Calculated properties

We ran LDA on GaP (P63/mmc) and found that its unit cell volume is 65.99 Å³ and its number of formula units Z is 2.

We ran SevenNet-l3i5 (machine-learned potential) on Ga6PAs5 (P3m1, trigonal) and found that its unit cell volume (12 atoms) is 278.7 Å³.

We ran HSE06+D3 on xenon (Fmmm, orthorhombic) and found that its unit cell volume (8 atoms) is 631.9 Å³.

We ran MACE-MPA-0 (machine-learned potential) on La3YAl4S12 (Pm) and found that its unit cell volume (20 atoms) is 408.8 Å³ and its volume per atom is 20.44 Å³.

When Y3Au2Zn (P4/mmm, tetragonal) is calculated with r²SCAN, the unit cell volume is 137.3 Å³, the number of formula units Z is 1 and the volume per atom is 22.88 Å³.

When Sc4MgMn (F-43m, cubic) is calculated with r²SCAN, the unit cell volume (96 atoms) is 2202 Å³ and the volume per atom is 22.94 Å³.

We ran r²SCAN on Zr5TaSb2 (I4/mcm, tetragonal) and found that its unit cell volume is 714.9 Å³, its number of formula units Z is 4 and its volume per atom is 22.34 Å³.

We ran r²SCAN on Cd3Si2I6F8 (P-3, trigonal) and found that its unit cell volume is 555.4 Å³ and its number of atoms in the cell is 19.

We ran r²SCAN on YZr3 (P6_3/mmc, hexagonal) and found that its unit cell volume (Z = 2) is 202.7 Å³.

When Hf3Sn (P63/mmc) is calculated with HSE06, the unit cell volume is 173.0 Å³ and the number of formula units Z is 2.

We ran LDA on Li2BaCaH6 (Fm-3m, cubic) and found that its unit cell volume is 416.2 Å³ and its number of atoms in the cell is 40.

We ran SevenNet-0+D3(BJ) (machine-learned potential) on demicheleite-(Cl) (BiSCl) (Pnma) and found that its unit cell volume is 302.5 Å³ and its number of atoms in the cell is 12.

We ran r²SCAN on MoO3 (P4/nmm) and found that its unit cell volume is 113.5 Å³ and its number of atoms in the cell is 8.

When Sr2ReO4 (P4/n, tetragonal) is calculated with HSE06, the unit cell volume (Z = 4) is 470.4 Å³.

We ran r²SCAN on CaTa2O6 (Pnma) and found that its unit cell volume is 446.4 Å³ and its number of formula units Z is 4.

We ran r²SCAN on SmPtSi (I4_1md, tetragonal) and found that its unit cell volume (Z = 4) is 249.1 Å³.

We ran AM05 on CuSn (Pm-3m) and found that its unit cell volume (Z = 1) is 36.27 Å³ and its volume per atom is 18.14 Å³.

We ran PBEsol on Ca3Ni4Si4 (Immm, orthorhombic) and found that its unit cell volume is 369.2 Å³, its number of atoms in the cell is 22 and its volume per atom is 16.78 Å³.

We ran r²SCAN on Pb2OF2 (P4_2/nmc, tetragonal) and found that its unit cell volume (Z = 4) is 384.8 Å³ and its volume per atom is 19.24 Å³.

We ran r2SCAN+rVV10 on La3Pt4Al7 (C2/m, monoclinic) and found that its unit cell volume (Z = 2) is 545.4 Å³.

When Mg5Se2Te3 (R-3m, rhombohedral) is calculated with PBE (remark: doubtful: the cell isn't fully relaxed), the unit cell volume (hexagonal axes) is 749.3 Å³ and the number of formula units Z is 3.

When HfMoN2 (P-6m2, hexagonal) is calculated with PBE, the unit cell volume is 44.04 Å³ and the number of atoms in the cell is 4.

We ran MS-PBEl on Ti2Ni3Al (P4/mmm) and found that its unit cell volume (6 atoms) is 77.48 Å³ and its volume per atom is 12.91 Å³.

When MgCuO2 (P3m1) is calculated with MACE-MPA-0 (machine-learned potential), the unit cell volume is 191.5 Å³ and the number of formula units Z is 4.